Computed values

- AgAlP2S6 (C2), (001) surface, ending in 3 S over P, from the bulk band edges: r²SCAN+rVV10 surface electron affinity (EA) 3.79 eV
- MgZn₃Se₄ (001) (I4̄2m), a half layer of Zn termination above 2 Se, from the bulk band edges: hybrid DFT (HSE06) surface electron affinity (EA) 3.51 eV
- KNa₂Sb (110) (Fm3̄m), 13.6 Å thick: vdW-DF-cx surface electron affinity (EA) 2.23 eV [experiment: KNa2Sb (cubic, Fm-3m): surface electron affinity 1 eV (p-type photocathode)]
- MgZnO₂ (101̄4) (R3̄m), MgZnO₂ termination above MgZnO₂, from the bulk band edges: hybrid DFT (HSE06) surface electron affinity (EA) 1.60 eV